[HSE] FrMgGaF6 (Imma): calculated minimum direct band gap = 8.11 eV, calculated band gap including spin-orbit coupling = 7.93 eV, calculated direct gap E_g,dir with spin-orbit coupling included = 7.93 eV